DFT results

sodium antimonide NaSb2 (C2/m) | DFT-HSE06 | calculated bandgap: 0.32 eV
ZrSnS3Te (P3m1) | OFR2 | density of states within about 0.4 eV of the Fermi energy: 0.149 states/eV per atom
cesium rubidium potassium fluoride Cs3Rb2KF6 (C2/m) | r²SCAN + SOC | valence-band spin splitting Δ_v: 0.00 meV | coefficient α of the SOC-induced valence-band spin splitting: 0.00 eV Å | spin splitting Δ_CB: 0.00 meV | spin-splitting parameter α of the conduction band: 0.00 eV Å
intermetallic MgAu4CuAl2 (R-3m), neutral vacancy on the Mg sublattice (V_{Mg}), 32-atom cell, from the pure elements | DFT-HSE06 (remark: doubtful: it includes the strain energy of another functional's geometry) | energy of formation: 1.03 eV
Na2Sb2(C2O4)F6 (C2/c) | DFT-HSE06 | calculated bandgap: 4.63 eV
silver vanadium selenide Ag3VSe4 (P-43m) | DFT-r2SCAN | length of lattice vector a: 6.162 Å | calculated density: 4.901 g/cm³ | mean nearest-neighbour distance: 2.457 Å
PtCoO2(01-12) (R-3m)/Ga2O3(100) (C2/m) | r²SCAN+rVV10 | shortest interatomic distance across the interface: 1.93 Å | interface dipole (ID): 0.303 eV
yttrium silver oxide YAgO2 (P63/mmc) | DFT-r2SCAN | thermal expansion contribution to the band gap temperature coefficient at 300 K: -0.07 meV/K | implicit (lattice dilation) part of the zero-point bandgap correction: -24 meV | ΔE_g(300 K) from thermal expansion (incl. zero-point): -36 meV
intermetallic Ca2Au3Zn4Al (P-4m2) | DFT-r2SCAN | N(E_F): 0.44 per eV per atom
ReOF2, two-dimensional crystal | DFT-HSE06 (remark: doubtful: the k-points may have missed a band edge, or a crossing of bands) | EA: 7.34 eV
calcium bismuth oxide CaBi2O4 (C2/m) | DFT-r2SCAN (remark: without LO-TO splitting) | highest phonon wavenumber at q = 0 (without LO–TO splitting): 517 cm^-1
C15H17FeI2N2O3 (P-1) | r²SCAN+rVV10 | 2p orbital population per C atom (occupied states): 2.7 | DOS-weighted average of E − E_VBM over occupied C 2p states: -5.58 eV | 2p orbital population per O atom (occupied states): 4.8 | DOS-weighted average of E − E_VBM over occupied O 2p states: -3.70 eV | 5p orbital population per I atom (occupied states): 4.9 | DOS-weighted average of E − E_VBM over occupied I 5p states: -2.34 eV
Ti(0001) on top of polar orthorhombic hafnia-structured ZrO2(210) | r²SCAN+rVV10 (remark: this method failed its lab check) | W_sep: 2.61 J/m² | adhesion work (no more than twice the surface energy of the metal): 2.61 J/m² | angle of contact: 85 degrees
actinium scandium rhodium oxide Ac3ScRh2O9 (P-3m1) | DFT-r2SCAN | m_h (∥ ab): 3.6 m_0 | hole effective mass along the c axis: 2.8 m_0
cesium yttrium mercury selenide CsYHgSe3 (Cmcm), at 300 K | r²SCAN+rVV10 | wavenumber below which vibrational modes carry 50% of the heat current: 32 cm^-1 | wavenumber below which vibrational modes carry 90% of the heat current: 104 cm^-1
C10H6Cl4CuI2N2 (C2/m) | r²SCAN+rVV10 | electric field gradient V_zz at Cu: -11.9 ×10²¹ V/m² | asymmetry parameter η of the Cu EFG tensor: 0.14 | magnitude of e²qQ/h at the Cu site: 63.1 MHz | highest pure quadrupole resonance frequency of copper: 31.7 MHz | electric field gradient V_zz at N: -5.18 ×10²¹ V/m² | asymmetry parameter η of the N EFG tensor: 0.22